Q: What does r2SCAN give for SnBi2As2S7 in No. 8 (remark: doubtful: it includes the strain energy of another functional's geometry)?
A: The energy of mixing from SnBi4S7 and SnAs4S7 in the Cm structure is 5.005 meV/atom.